Simulation summary

Within r2SCAN, Cu<sub>3</sub>AuIn (Imma) is found to have a density of states at the Fermi level with spin-orbit coupling of 0.26 per eV per atom.